formula  space group  functional  result
LaAuN  P4/nmm  DFT (r2SCAN)  ε2^inter(3 eV) 7.3; ε2^inter(5 eV) 7.8
BaAg2ZnIn  Imm2  DFT (r2SCAN)  ε2^inter(0.5 eV) 58; ε2^inter(0.75 eV) 42; ε2^inter(1 eV) 35; ε2^inter(1.25 eV) 33; ε2^inter(1.5 eV) 23; ε2^inter(2 eV) 10
CaPd4Si2  P42/mnm  DFT (r2SCAN)  ε2^inter(0.5 eV) 61; ε2^inter(0.75 eV) 42; ε2^inter(1 eV) 36; ε2^inter(1.25 eV) 27; ε2^inter(1.5 eV) 26; ε2^inter(2 eV) 16
HoOs2Si2  I4/mmm  DFT (r2SCAN)  ε2^inter(3 eV) 11; ε2^inter(5 eV) 10
Zr2Pd2Bi  P4/mbm  DFT (r2SCAN)  ε2^inter(3 eV) 16; ε2^inter(5 eV) 8.5
Pd12GaSb3  P4/mmm  DFT (r2SCAN)  ε2^inter(3 eV) 12; ε2^inter(5 eV) 6.8
BaPt4Sn12  Im-3  DFT (r2SCAN)  ε2^inter(0.5 eV) 162; ε2^inter(0.75 eV) 87; ε2^inter(1 eV) 48; ε2^inter(1.25 eV) 25; ε2^inter(1.5 eV) 16; ε2^inter(2 eV) 18
Y4Rh3Ir  P4/mmm  DFT (r2SCAN)  ε2^inter(0.5 eV) 97; ε2^inter(0.75 eV) 56; ε2^inter(1 eV) 33; ε2^inter(1.25 eV) 21; ε2^inter(1.5 eV) 15; ε2^inter(2 eV) 8.8
NbPdSi  Pnma  DFT (r2SCAN)  ε2^inter(0.5 eV) 52; ε2^inter(0.75 eV) 28; ε2^inter(1 eV) 23; ε2^inter(1.25 eV) 26; ε2^inter(1.5 eV) 30; ε2^inter(2 eV) 23
Nb12ZnIn3  Pmmm  DFT (r2SCAN)  ε2^inter(3 eV) 20; ε2^inter(5 eV) 9.0
Y3Ag2Sn4  C2/m  DFT (r2SCAN)  ε2^inter(3 eV) 18; ε2^inter(5 eV) 7.2
Y5Bi4S  I4/m  r2SCAN+rVV10  ε2^inter(0.5 eV) 3.3; ε2^inter(0.75 eV) 2.2; ε2^inter(1 eV) 4.5; ε2^inter(1.25 eV) 7.7; ε2^inter(1.5 eV) 8.1; ε2^inter(2 eV) 11
ScTi2GaN  P4/mmm  DFT (r2SCAN)  ε2^inter(0.5 eV) 30; ε2^inter(0.75 eV) 23; ε2^inter(1 eV) 21; ε2^inter(1.25 eV) 17; ε2^inter(1.5 eV) 13; ε2^inter(2 eV) 21
ordered NiGe0.5Si0.5  Pmn21  DFT (r2SCAN)  ε2^inter(3 eV) 13; ε2^inter(5 eV) 14
Y3Mg3IrPdCu  P-6  DFT (r2SCAN)  ε2^inter(3 eV) 10; ε2^inter(5 eV) 4.3
TiNiSn (titanium nickel tin)  Pnma  DFT (r2SCAN)  ε2^inter(3 eV) 17; ε2^inter(5 eV) 8.9
YBi2WO8  Cmmm  DFT (r2SCAN)  ε2^inter(0.5 eV) 15; ε2^inter(0.75 eV) 2.3; ε2^inter(1 eV) 0.37; ε2^inter(1.25 eV) 0.09; ε2^inter(1.5 eV) 0.06; ε2^inter(2 eV) 1.7
BaAu12  I4/mmm  DFT (r2SCAN)  ε2^inter(0.5 eV) 93; ε2^inter(0.75 eV) 57; ε2^inter(1 eV) 41; ε2^inter(1.25 eV) 32; ε2^inter(1.5 eV) 20; ε2^inter(2 eV) 11
ordered SrIr2Sn0.5Ge1.5  P-4m2  DFT (r2SCAN)  ε2^inter(0.5 eV) 51; ε2^inter(0.75 eV) 47; ε2^inter(1 eV) 33; ε2^inter(1.25 eV) 27; ε2^inter(1.5 eV) 28; ε2^inter(2 eV) 14
SrMg2PtGe  I4mm  DFT (r2SCAN)  ε2^inter(0.5 eV) 19; ε2^inter(0.75 eV) 14; ε2^inter(1 eV) 14; ε2^inter(1.25 eV) 17; ε2^inter(1.5 eV) 19; ε2^inter(2 eV) 17
PdCu2Au9  P4/mmm  DFT (r2SCAN)  ε2^inter(0.5 eV) 42; ε2^inter(0.75 eV) 15; ε2^inter(1 eV) 7.0; ε2^inter(1.25 eV) 5.2; ε2^inter(1.5 eV) 6.2; ε2^inter(2 eV) 8.0
ordered Li2Mg0.5Zn0.5Pt  P-4m2  DFT (r2SCAN)  ε2^inter(0.5 eV) 73; ε2^inter(0.75 eV) 36; ε2^inter(1 eV) 42; ε2^inter(1.25 eV) 37; ε2^inter(1.5 eV) 21; ε2^inter(2 eV) 12
NbV2In  P4/mmm  DFT (r2SCAN)  ε2^inter(0.5 eV) 23; ε2^inter(0.75 eV) 22; ε2^inter(1 eV) 23; ε2^inter(1.25 eV) 29; ε2^inter(1.5 eV) 25; ε2^inter(2 eV) 25
Ag2CdIn2  C2/m  DFT (r2SCAN)  ε2^inter(0.5 eV) 44; ε2^inter(0.75 eV) 29; ε2^inter(1 eV) 28; ε2^inter(1.25 eV) 37; ε2^inter(1.5 eV) 44; ε2^inter(2 eV) 34
Tl3InSn3S8  R-3m  r2SCAN+rVV10  ε2^inter(0.5 eV) 6.9; ε2^inter(0.75 eV) 1.8; ε2^inter(1 eV) 1.5; ε2^inter(1.25 eV) 2.0; ε2^inter(1.5 eV) 3.3; ε2^inter(2 eV) 5.5
ScNiPt4Ga2  P4/mmm  DFT (r2SCAN)  ε2^inter(3 eV) 18; ε2^inter(5 eV) 9.3
Ta2VRh  Ama2  DFT (r2SCAN)  ε2^inter(3 eV) 15; ε2^inter(5 eV) 13
Sc8Ge3AsTe4  R-3m  DFT (r2SCAN)  ε2^inter(3 eV) 12; ε2^inter(5 eV) 8.1
Y5Rh4Au  P4/mmm  DFT (r2SCAN)  ε2^inter(0.5 eV) 64; ε2^inter(0.75 eV) 47; ε2^inter(1 eV) 32; ε2^inter(1.25 eV) 20; ε2^inter(1.5 eV) 15; ε2^inter(2 eV) 7.0
RbSrSnSe3  Cmcm  r2SCAN+rVV10  ε2^inter(0.5 eV) 0.00; ε2^inter(0.75 eV) 0.00; ε2^inter(1 eV) 0.00; ε2^inter(1.25 eV) 0.00; ε2^inter(1.5 eV) 0.00; ε2^inter(2 eV) 0.48
La2RhCu3As4  P-4m2  DFT (r2SCAN)  ε2^inter(3 eV) 12; ε2^inter(5 eV) 8.3
Ag4Sn2Te5  R-3m  r2SCAN+rVV10  ε2^inter(3 eV) 15; ε2^inter(5 eV) 5.7